In₆AgMg₅ (Immm) was studied in DFT (r2SCAN), where its silver electric field gradient (V_zz) equals 0.76 ×10²¹ V/m² and its EFG asymmetry parameter η at the Ag site equals 0.81.
SrLuCuSe3 (Cmcm) was studied in DFT (r2SCAN), where its calculated minimum direct band gap equals 1.58 eV.
MoInSr₂O₆ (I4/mmm) was studied in r2SCAN+U shifted to the HSE06 gap, where its ordinary-ray index of refraction at a wavelength of 589 nm equals 2.14 and its refractive index along the c axis at 589 nm equals 2.25.
A sheet of Hf2Ti2SnS10 (C2/m) (2 layers) was studied in HSE12s, where its calculated energy band gap equals 1.5 eV.
La5Sb4Te (Immm) was studied in r2SCAN+rVV10, where its R at λ = 450 nm equals 36 %, its R at λ = 550 nm equals 37 %, its R at λ = 633 nm equals 35 % and its R at λ = 650 nm equals 36 %.
Within GW (G0W0 from r2SCAN), Ta₃BiO₉ (P2₁/m) is found to have a calculated minimum direct band gap of 4.60 eV, a quasi-particle pole strength at the valence band top of 0.77, a Z_CBM of 0.80, a calculated energy gap including spin-orbit interaction of 4.42 eV and a calculated spin-orbit-corrected direct band-gap energy of 4.42 eV.
Within hybrid DFT (HSE06), MgCm₂VO₆ (C2/m) is found to have a calculated energy band gap of 2.7 eV.
Fe₃Ti₂Ge₂ (R3m) was studied in r2SCAN with spin–orbit coupling, where its magnetic anisotropy energy density equals -0.57 MJ/m³, its MAE equals -0.17 meV per magnetic atom and its μ₀M_spin equals 0.24 T.
Within DFT (r2SCAN), Mg₅ScLa₆ (Cmmm) is found to have an elastic stiffness C11 of 72.2 GPa, an elastic stiffness C12 of 2.7 GPa, an elastic stiffness C13 of 29.2 GPa, an elastic stiffness C22 of 72.9 GPa, an elastic stiffness C23 of 27.8 GPa and an elastic stiffness C33 of 44.4 GPa.
Within DFT (r2SCAN), ZnC₂O₄(010) (P2₁/c) (outermost layer 2 O, subsurface C) is found to have an outward relaxation of surface O atoms relative to the slab center of 0.03 Å.
GaPdTa (I4mm) was studied in DFT (r2SCAN), where its unscreened Drude plasma energy equals 4.45 eV, its lowest principal unscreened plasma frequency equals 3.89 eV, its lowest plasmon energy equals 17.32 eV, its interband absorption edge equals 0.46 eV, its solar absorptance of an opaque sample equals 45 % and its T_vis of a 10 nm film equals 21 %.
rhombohedral GdCr₃B₄O₁₂ was studied in r2SCAN+U and HSE06, where its low-frequency dielectric constant equals 10.
Within r2SCAN+rVV10 with HSE06 band edges, Va_N in Cd(CH₄N₂S)₂(SCN)₂·2H₂O (P1̄) (Wyckoff position 2i (0.31, 0.15, 0.08)) is found to have an E(−3/−2) - E_VBM of 3.68 eV and an E_CBM - E(−3/−2) of 1.05 eV.
orthorhombic BaSiN₂(010) covered by tetragonal MnAl(201) was studied in r2SCAN+rVV10 (remark: this method failed a lab check: work of separation), where its W_sep equals 1.15 J/m^2.
Within r2SCAN with HSE06 band edges, F_O in Tb₃WO₉B (P6₃) (6c site (0.2, 0.73, 0.67), most favorable growth conditions for this defect) (remark: further charges may be stable) is found to have an E_f(q = +1, E_F = E_VBM) of -3.07 eV and an E_f(q = 0, E_F = E_VBM) of 0.53 eV.
double perovskite WMnBa₂O₆ was studied in Boltzmann equation in the hybrid HSE06, where its relative coherence contribution to the lattice thermal conductivity at room temperature (BTE, HSE06) equals 8.91 % and its average phonon linewidth-to-frequency ratio at room temperature from the Boltzmann transport equation with HSE06 equals 2.49 %.